1. rhombohedral In1 Se3 Y1 (R3m, #160): r2SCAN+rVV10 phonon free energy F_ph(50 K) 25 meV per atom, phonon free energy F_ph(100 K) 19 meV per atom, phonon free energy F_ph(298 K) -40 meV per atom, phonon free energy F_ph(600 K) -192 meV per atom, phonon free energy F_ph(1000 K) -452 meV per atom
2. monoclinic Gd1 I6 Na3 (C2, #5): r2SCAN+rVV10 magnitude of the Gd spin magnetic moment with spin-orbit coupling 6.98 Bohr magnetons, net spin moment with SOC 6.98 μB per formula unit
3. Na3SbS4 (I-43m): DFT (r2SCAN) frequency of the most intense IR-active phonon 184 cm-1, intensity of the strongest IR band 1014 km/mol, sum of IR intensities 1890 km/mol, highest polar LO phonon frequency 398 cm-1
4. MgAl2Te4 (R-3m): r2SCAN+rVV10 energy above hull (E_hull) 32 meV per atom, E_coh 3.42 eV/atom, density ρ 4.51 g/cm3, energy of formation including the spin-orbit interaction -0.646 eV/atom